Computed values

tetragonal AlLiSe2 (P-4m2), temperature: 300, grain: 20 / r2SCAN+rVV10 / lattice thermal conductivity along the most conductive direction at 300 K (BTE, r2SCAN) 27.97 W/(m K) / Tr(κ<sub>L</sub>)/3 of the isotopically pure material at 300 K (BTE, r2SCAN functional) 24.62 W/(m K) / proportion of heat-carrying phonon scattering due to four-phonon interactions in an r2SCAN BTE calculation at 300 K 16.0 % / phonon MFP at 50% of cumulative κ<sub>L</sub> at 300 K from the Boltzmann transport equation with r2SCAN 68.1 nm / lattice thermal conductivity along the a axis at 300 K from the Boltzmann transport equation with r2SCAN 27.97 W/(m K) / BTE-calculated b-direction phonon thermal conductivity κ<sub>ph</sub> at 300 K in r2SCAN 27.97 W/(m K)
Sc8Ge3Se4S (R-3m) / r2SCAN / N(E<sub>F</sub>) 0.25 per eV per atom
Al in place of Ga or In at the interface of In0.5Ga0.5As on InP(001), 1.43×10¹⁴ per cm² / r2SCAN / dopant energy on the In sublattice deep inside InP, relative to the primary interface site 0.03 eV / energy for In-site substitution in the seventh InP atomic plane with respect to the main interfacial site 0.02 eV / energy relative to the main interface site (In site, third atomic layer of InP) 0.00 eV / relative energy when substituting for In in the first InP atomic layer (main interface site = 0) 0.07 eV / dopant energy on the In sublattice deep inside In<sub>0.5</sub>Ga<sub>0.5</sub>As, relative to the primary interface site 0.18 eV / dopant energy on the Ga sublattice deep inside In<sub>0.5</sub>Ga<sub>0.5</sub>As, relative to the primary interface site 0.16 eV
Rb3Ir2H9 (P63/mmc) / r2SCAN / E<sub>hull</sub> 0.0 meV atom⁻¹ / atomisation energy per atom 3.07 eV/atom / mass density 4.70 g/cc / SOC-corrected formation energy -0.390 eV/atom
YNiGa (P63/mmc) / r2SCAN (remark: metallic, and in good metals electrons carry most of the heat) / ratio of bulk modulus to shear modulus 3.03 / longitudinal elastic wave velocity (v<sub>l</sub>) 4.56 km s⁻¹ / v<sub>t</sub> 2.18 km s⁻¹ / mean acoustic wave velocity 2.46 km s⁻¹ / θ<sub>Debye</sub> 277 K / κ<sub>L</sub>,min 0.71 W/(m K)
(NH4)4(UO2)2(C2O4)3(SCN)2·2H2O (P-1) / r2SCAN+rVV10 / 2p-projected electron count per O site in the occupied bands 4.6 / oxygen 2p band centre (filled states only, valence band top at zero) -3.54 eV / 2p-projected electron count per N site in the occupied bands 4.0 / nitrogen 2p band centre (filled states only, valence band top at zero) -6.37 eV / 1s-projected electron count per H site in the occupied bands 0.4 / hydrogen 1s band centre (filled states only, valence band top at zero) -7.65 eV
GePb<sub>8</sub>C (R3m, No. 160) / HSE12 / calculated energy gap 0.0 eV
NiCuSn<sub>2</sub> (Pmma, No. 51) / r2SCAN / unscreened Drude plasma frequency ħω_p 5.87 eV / minimum principal-axis bare plasma energy ħω_p,min 4.95 eV / lowest plasmon frequency 14.17 eV / localised surface plasmon Q factor (−ε<sub>1</sub>/ε<sub>2</sub>) for 633 nm light 0.58 / solar absorptivity of the opaque material 30 % / daylight transmission at 10 nm thickness 25 %